Simulation summary

HSE06 run on LuAsO4 (I41/amd) finished: volume of the unit cell = 306.4 Å³, number of formula units Z = 4